## Ti2NbMoSe8 (titanium niobium molybdenum selenide) (Cm, no. 8)
rVV10 results
unit cell volume: 539.7 Å³
number of atoms in the cell: 24

## rosiaite-type lead metaantimonate
DFT (PBE) results
conventional cell volume (Z = 1): 137.3 Å³

## CaPbY4O8 (F-43m)
r2SCAN meta-GGA results
unit cell volume: 916.2 Å³
number of atoms in the cell: 56
volume per atom: 16.36 Å³

## AuBSe2 (I-42d, no. 122)
r²SCAN+D3(BJ)-ATM+SOC results
volume of the conventional unit cell: 299.5 Å³
number of atoms in the cell: 16
volume per atom: 18.72 Å³

## Rb (Im-3m)
r2SCAN meta-GGA results
cell volume V: 189.8 Å³
number of atoms in the cell: 2

## Zr3InB (Pm-3m)
DFT (PBEsol) results
volume of the unit cell: 98.27 Å³
number of formula units Z: 1

## Cd3As2O8 (P-1)
r2SCAN meta-GGA results
unit cell volume (Z = 1): 185.1 Å³
volume per atom: 14.23 Å³

## Sn2Si4C5Ge (Pm)
PET-OMAD-S (machine-learned potential) results
unit cell volume: 158.9 Å³
number of atoms in the cell: 12
volume per atom: 13.24 Å³

## Ti-Co compound Ti3Co (P63/mmc, no. 194)
r2SCAN meta-GGA results
unit-cell volume (Z = 2): 118.8 Å³

## Sn2GeSe3 (Cm)
HSE03 results
cell volume V (Z = 2): 317.0 Å³

## Pd-Pt compound PdPt3 (Pm-3m, no. 221)
r2SCAN meta-GGA results
unit cell volume (4 atoms): 60.72 Å³

## Li6LuP3 (P-3m1)
r2SCAN meta-GGA results
unit cell volume: 155.9 Å³
number of formula units Z: 1
volume per atom: 15.59 Å³